hybrid DFT (HSE06) gives Ca4AsCl5 (Cmmm) a calculated minimum direct band gap of 2.84 eV.
DFT (r2SCAN) gives the (11-20) surface of MgWMoN4 (R3m) an E$_{surf}$ of 3.56 J m⁻².